Simulation summary

r²SCAN gives CaRa₂SeO₆ (space group #225) a highest NQR line (O) of 2.81 MHz.